DFT results

SrGeN2 [I-42d] by r²SCAN+D3(BJ) -> volume of the conventional unit cell 226.2 Å³, number of atoms in the cell 16, volume per atom 14.14 Å³
ErPdZn [P-62m, hexagonal] by DFT (PBE) -> volume of the conventional unit cell (9 atoms) 175.0 Å³
CoB [P6_3/mmc, hexagonal] by PET-OMat-S (machine-learned potential) -> volume of the conventional unit cell (Z = 2) 32.75 Å³, volume per atom 8.187 Å³
BaYCo4P4 [P4/mmm, tetragonal] by r2SCAN meta-GGA -> volume of the conventional unit cell (Z = 1) 158.9 Å³
double perovskite Ba2YReO6 by r2SCAN meta-GGA -> volume of the conventional unit cell 589.2 Å³, number of formula units Z 4
In3PAs2 [I-4m2] by SevenNet-0+D3(BJ) (machine-learned potential) -> volume of the conventional unit cell (Z = 2) 327.4 Å³
CrGeS3 [R-3, rhombohedral] by r²SCAN+rVV10 -> volume of the conventional unit cell (hexagonal axes) 581.1 Å³, number of atoms in the cell 30
Ta2Pt [I4/mcm, tetragonal] by mBEEF -> volume of the conventional unit cell (12 atoms) 203.5 Å³, volume per atom 16.96 Å³
Dy2Mn4Ni13Si9 [Fmmm, orthorhombic] by DFT (PBE) -> volume of the conventional unit cell 1410 Å³, number of atoms in the cell 112, volume per atom 12.59 Å³
BeAlB [F-43m, cubic] by r²SCAN+rVV10 -> volume of the conventional unit cell 121.0 Å³, number of formula units Z 4
Nb2Ni3Se8 [Pbam, orthorhombic] by r2SCAN meta-GGA -> volume of the conventional unit cell 561.1 Å³, number of formula units Z 2, volume per atom 21.58 Å³
MoCu3 [P-6m2] by PET-OMat-S (machine-learned potential) -> volume of the conventional unit cell (Z = 1) 52.25 Å³, volume per atom 13.06 Å³
ZrTaCSi [R3m] by DFT (PBE) -> volume of the conventional unit cell (hexagonal axes) 181.0 Å³, number of formula units Z 3
β-brass (CuZn) [Pm-3m] by DFT (PBEsol) -> volume of the conventional unit cell 24.63 Å³, number of atoms in the cell 2, volume per atom 12.31 Å³
Co2PtPdSi2 [P-4m2, tetragonal] by DFT-LDA -> volume of the conventional unit cell 79.13 Å³, number of atoms in the cell 6
WIr [Cmcm, orthorhombic] by DFT (PBE) -> volume of the conventional unit cell (8 atoms) 123.7 Å³, volume per atom 15.46 Å³
Ag3PS4 [Pmn2_1, orthorhombic] by r²SCAN+D3(BJ) -> volume of the conventional unit cell 333.0 Å³, number of formula units Z 2
ordered Hf0.4Ti0.6N [R-3m, rhombohedral] by PET-OMat-S (machine-learned potential) -> volume of the conventional unit cell (hexagonal axes, 30 atoms) 315.3 Å³
CaPbSe2 [P4/mmm, tetragonal] by r²SCAN+rVV10 -> volume of the conventional unit cell 110.4 Å³, number of atoms in the cell 4, volume per atom 27.61 Å³
Pb2SnS2Se [P3m1, trigonal] by PET-OMAD-S (machine-learned potential) -> volume of the conventional unit cell (Z = 1) 155.5 Å³
CaZrNb2O8 [I-4m2] by AM05 -> volume of the conventional unit cell 331.3 Å³, number of atoms in the cell 24
CdSbO2Cl [C2/m] by DFT (PBEsol) -> volume of the conventional unit cell (Z = 4) 336.7 Å³, volume per atom 16.83 Å³
NbO2 [Cmcm, orthorhombic] by DFT (PBEsol) -> volume of the conventional unit cell 319.1 Å³, number of atoms in the cell 24
SrAl4 [I4/mmm, tetragonal] by DFT (PBEsol) -> volume of the conventional unit cell (10 atoms) 213.8 Å³
B1 CeC by SevenNet-l3i5 (machine-learned potential) -> volume of the conventional unit cell 140.1 Å³, number of atoms in the cell 8, volume per atom 17.51 Å³
GeO [Imm2, orthorhombic] by optPBE-vdW -> volume of the conventional unit cell 166.3 Å³, number of formula units Z 4
Ge2As2Te5 [P-3m1, trigonal] by rev-vdW-DF2 -> volume of the conventional unit cell (9 atoms) 248.9 Å³
VIrSi2 [Pmc2_1, orthorhombic] by DFT (PBEsol) -> volume of the conventional unit cell 105.7 Å³, number of formula units Z 2
alpha-HfNBr by r²SCAN+D4 -> volume of the conventional unit cell 128.3 Å³, number of atoms in the cell 6
Rb2LaCeTe4 [P2/m, monoclinic] by r²SCAN+rVV10 -> volume of the conventional unit cell (Z = 1) 320.8 Å³
AlNbO4 [P2/c, monoclinic] by DFT (PBEsol) -> volume of the conventional unit cell 120.2 Å³, number of atoms in the cell 12
Na2Zn2GeSn [P-6m2] by DFT (PBEsol) -> volume of the conventional unit cell (6 atoms) 123.9 Å³